Computed values

Q: What does PET-OMat-S (machine-learned potential) give for wurtzite CdTe (space group P6₃mc, No. 186)?
A: The cell volume V (4 atoms) is 145.5 Å³.

Q: What does PET-OMAD-S (machine-learned potential) give for CSi₃ (space group R3m, No. 160)?
A: The cell volume V (hexagonal axes, Z = 6) is 347.9 Å³ and the volume per atom is 14.50 Å³.